First-principles data

## Hg2Cd2S3Se [R3m]
Stillinger-Weber (force field) results
unit cell volume (hexagonal axes): 616.1 Å³
number of formula units Z: 3

## CaB2O4-I
HSE06 hybrid DFT results
unit cell volume (Z = 4): 312.2 Å³

## MoZr2N4 [Pnma]
HSE06 hybrid DFT results
unit cell volume (28 atoms): 319.8 Å³
volume per atom: 11.42 Å³

## Pt6Y2Si [R-3m]
PET-MAD-S 1.6 (machine-learned potential) results
unit cell volume (hexagonal axes): 479.1 Å³
number of atoms in the cell: 27
volume per atom: 17.75 Å³